LiLa4AuO8 (Cmmm) | r2SCAN | centre of the most intense infrared absorption band: 278 cm⁻¹ | absolute infrared intensity of the most intense band: 2829 km/mol | summed IR intensity ΣI_IR: 11138 km/mol | highest polar LO phonon frequency: 624 cm⁻¹
AgCsF$_{3}$ (I4/mcm, #140) | PBEsol+U | centre of the most intense infrared absorption band: 426 cm⁻¹ | absolute infrared intensity of the most intense band: 358 km/mol | summed IR intensity ΣI_IR: 1037 km/mol | highest polar LO phonon frequency: 459 cm⁻¹
MgGaAlS4 (I-4) | r2SCAN | centre of the most intense infrared absorption band: 348 cm⁻¹ | absolute infrared intensity of the most intense band: 949 km/mol | summed IR intensity ΣI_IR: 2797 km/mol | highest polar LO phonon frequency: 490 cm⁻¹
BaGeTe2 (C2/c) | r²SCAN+rVV10 and r²SCAN | centre of the most intense infrared absorption band: 75 cm⁻¹ | absolute infrared intensity of the most intense band: 316 km/mol | summed IR intensity ΣI_IR: 792 km/mol | highest polar LO phonon frequency: 177 cm⁻¹
CoSr$_{2}$F$_{6}$ (P2$_{1}$/c, #14) | r²SCAN+U and HSE06 | centre of the most intense infrared absorption band: 284 cm⁻¹ | absolute infrared intensity of the most intense band: 178 km/mol | summed IR intensity ΣI_IR: 1836 km/mol | highest polar LO phonon frequency: 485 cm⁻¹
Cr2(SO4)3 (R-3) | r²SCAN+U and HSE06 | centre of the most intense infrared absorption band: 1090 cm⁻¹ | absolute infrared intensity of the most intense band: 5547 km/mol | summed IR intensity ΣI_IR: 17182 km/mol | highest polar LO phonon frequency: 1297 cm⁻¹
SnInF$_{3}$ (Cm, #8) | r²SCAN+rVV10 and r²SCAN | centre of the most intense infrared absorption band: 119 cm⁻¹ | absolute infrared intensity of the most intense band: 474 km/mol | summed IR intensity ΣI_IR: 2108 km/mol | highest polar LO phonon frequency: 479 cm⁻¹
Mg2BN2Br (C2/c) | r2SCAN | centre of the most intense infrared absorption band: 1750 cm⁻¹ | absolute infrared intensity of the most intense band: 2013 km/mol | summed IR intensity ΣI_IR: 4300 km/mol | highest polar LO phonon frequency: 1832 cm⁻¹
Hg(OH)F (P212121) | r2SCAN | centre of the most intense infrared absorption band: 2815 cm⁻¹ | absolute infrared intensity of the most intense band: 2929 km/mol | summed IR intensity ΣI_IR: 4116 km/mol | highest polar LO phonon frequency: 2970 cm⁻¹
Ir$_{2}$CaP$_{2}$ (P3$_{2}$21, #154) | r2SCAN | centre of the most intense infrared absorption band: 348 cm⁻¹ | absolute infrared intensity of the most intense band: 1319 km/mol | summed IR intensity ΣI_IR: 4762 km/mol | highest polar LO phonon frequency: 529 cm⁻¹
Bi2GeO5 (Pnma) | r2SCAN | centre of the most intense infrared absorption band: 155 cm⁻¹ | absolute infrared intensity of the most intense band: 2945 km/mol | summed IR intensity ΣI_IR: 7342 km/mol | highest polar LO phonon frequency: 807 cm⁻¹
Ca$_{4}$GdO$_{10}$B$_{3}$ (Cm, #8) | r²SCAN and HSE06 | centre of the most intense infrared absorption band: 1257 cm⁻¹ | absolute infrared intensity of the most intense band: 3197 km/mol | summed IR intensity ΣI_IR: 13450 km/mol | highest polar LO phonon frequency: 1363 cm⁻¹
rubidium lutetium double phosphate (Rb₃Lu(PO₄)₂) (P-3m1, trigonal) | r2SCAN | centre of the most intense infrared absorption band: 974 cm⁻¹ | absolute infrared intensity of the most intense band: 5028 km/mol | summed IR intensity ΣI_IR: 9177 km/mol | highest polar LO phonon frequency: 1162 cm⁻¹
SiTe$_{2}$ (Ibam, #72) | r²SCAN+rVV10 and r²SCAN | centre of the most intense infrared absorption band: 325 cm⁻¹ | absolute infrared intensity of the most intense band: 700 km/mol | summed IR intensity ΣI_IR: 833 km/mol | highest polar LO phonon frequency: 391 cm⁻¹
MgCN2 (R-3m) | r2SCAN | centre of the most intense infrared absorption band: 2140 cm⁻¹ | absolute infrared intensity of the most intense band: 2358 km/mol | summed IR intensity ΣI_IR: 3777 km/mol | highest polar LO phonon frequency: 2284 cm⁻¹
BaSiS$_{3}$ (C2/c, #15) | r²SCAN+rVV10 and r²SCAN | centre of the most intense infrared absorption band: 589 cm⁻¹ | absolute infrared intensity of the most intense band: 720 km/mol | summed IR intensity ΣI_IR: 2028 km/mol | highest polar LO phonon frequency: 640 cm⁻¹
epsilon-V$_{4}$Ag$_{2}$O$_{11}$ | r2SCAN | centre of the most intense infrared absorption band: 486 cm⁻¹ | absolute infrared intensity of the most intense band: 7473 km/mol | summed IR intensity ΣI_IR: 25251 km/mol | highest polar LO phonon frequency: 1016 cm⁻¹
Mg3BN3 (P4/mmm) | r2SCAN | centre of the most intense infrared absorption band: 284 cm⁻¹ | absolute infrared intensity of the most intense band: 1542 km/mol | summed IR intensity ΣI_IR: 5809 km/mol | highest polar LO phonon frequency: 1835 cm⁻¹
Cu$_{3}$Na$_{2}$Ge$_{4}$O$_{12}$ (P$\bar{1}$, #2) | r²SCAN and HSE06 | centre of the most intense infrared absorption band: 739 cm⁻¹ | absolute infrared intensity of the most intense band: 2279 km/mol | summed IR intensity ΣI_IR: 11108 km/mol | highest polar LO phonon frequency: 916 cm⁻¹
AlFeGd$_{3}$S$_{7}$ (P6$_{3}$, #173) | r²SCAN and HSE06 | centre of the most intense infrared absorption band: 199 cm⁻¹ | absolute infrared intensity of the most intense band: 1258 km/mol | summed IR intensity ΣI_IR: 5847 km/mol | highest polar LO phonon frequency: 497 cm⁻¹
vacancy-ordered double perovskite Cs$_{2}$TeBr$_{6}$ | r²SCAN+rVV10 and r²SCAN | centre of the most intense infrared absorption band: 190 cm⁻¹ | absolute infrared intensity of the most intense band: 890 km/mol | summed IR intensity ΣI_IR: 998 km/mol | highest polar LO phonon frequency: 220 cm⁻¹
Zn3CoFe8O16 (P-4m2) | r²SCAN+U and HSE06 | centre of the most intense infrared absorption band: 319 cm⁻¹ | absolute infrared intensity of the most intense band: 8194 km/mol | summed IR intensity ΣI_IR: 22233 km/mol | highest polar LO phonon frequency: 643 cm⁻¹
Mo$_{3}$Ca$_{2}$O$_{8}$ (P$\bar{1}$, #2) | r²SCAN+U and HSE06 | centre of the most intense infrared absorption band: 436 cm⁻¹ | absolute infrared intensity of the most intense band: 1950 km/mol | summed IR intensity ΣI_IR: 11695 km/mol | highest polar LO phonon frequency: 739 cm⁻¹
InAgSeS (I2$_{1}$2$_{1}$2$_{1}$, #24) | r²SCAN+rVV10 and r²SCAN | centre of the most intense infrared absorption band: 308 cm⁻¹ | absolute infrared intensity of the most intense band: 154 km/mol | summed IR intensity ΣI_IR: 855 km/mol | highest polar LO phonon frequency: 331 cm⁻¹
AlCuF$_{6}$ (R$\bar{3}$, #148) | r²SCAN and HSE06 | centre of the most intense infrared absorption band: 583 cm⁻¹ | absolute infrared intensity of the most intense band: 1253 km/mol | summed IR intensity ΣI_IR: 3196 km/mol | highest polar LO phonon frequency: 735 cm⁻¹
HfS$_{2}$O$_{8}$ (Pnma, #62) | r2SCAN | centre of the most intense infrared absorption band: 1021 cm⁻¹ | absolute infrared intensity of the most intense band: 1931 km/mol | summed IR intensity ΣI_IR: 11409 km/mol | highest polar LO phonon frequency: 1364 cm⁻¹
Sn$_{2}$Eu$_{2}$O$_{7}$ pyrochlore | r²SCAN and HSE06 | centre of the most intense infrared absorption band: 354 cm⁻¹ | absolute infrared intensity of the most intense band: 4251 km/mol | summed IR intensity ΣI_IR: 7834 km/mol | highest polar LO phonon frequency: 676 cm⁻¹
LiH2PO4 (Pna21) | r2SCAN | centre of the most intense infrared absorption band: 2693 cm⁻¹ | absolute infrared intensity of the most intense band: 2562 km/mol | summed IR intensity ΣI_IR: 9051 km/mol | highest polar LO phonon frequency: 3289 cm⁻¹
trigonal BiPO$_{4}$ | r2SCAN | centre of the most intense infrared absorption band: 974 cm⁻¹ | absolute infrared intensity of the most intense band: 2279 km/mol | summed IR intensity ΣI_IR: 6117 km/mol | highest polar LO phonon frequency: 1136 cm⁻¹
In2Sn3S7 (P21/m) | r2SCAN | centre of the most intense infrared absorption band: 143 cm⁻¹ | absolute infrared intensity of the most intense band: 1810 km/mol | summed IR intensity ΣI_IR: 7703 km/mol | highest polar LO phonon frequency: 320 cm⁻¹
GaLiRb$_{2}$F$_{6}$ (R$\bar{3}$m, #166) | r2SCAN | centre of the most intense infrared absorption band: 243 cm⁻¹ | absolute infrared intensity of the most intense band: 459 km/mol | summed IR intensity ΣI_IR: 2139 km/mol | highest polar LO phonon frequency: 554 cm⁻¹
LaAu(CO3)2 (C2/c) | r2SCAN | centre of the most intense infrared absorption band: 1327 cm⁻¹ | absolute infrared intensity of the most intense band: 3477 km/mol | summed IR intensity ΣI_IR: 8893 km/mol | highest polar LO phonon frequency: 1635 cm⁻¹